We ran HSE06+SOC on holes in the valence band of monoclinic bismuth diselenide (C2/m) and found that its Seebeck coefficient S at T = 300 K and doping concentration 1e+18 cm⁻³ is 487 uV/K, its Seebeck coefficient S at T = 300 K and doping concentration 1e+19 cm⁻³ is 308 uV/K, its Seebeck coefficient S at T = 300 K and doping concentration 1e+20 cm⁻³ is 173 uV/K and its Seebeck coefficient S at T = 300 K and doping concentration 1e+21 cm⁻³ is 46 uV/K.